Simulation summary

| Formula | Space group | Method | Absorptive part ε2 of the interband dielectric function averaged from 800 to 2500 nm |
|---|---|---|---|
| tetragonal Zn4ZrSc5 | P4/mmm | r2SCAN | 22 |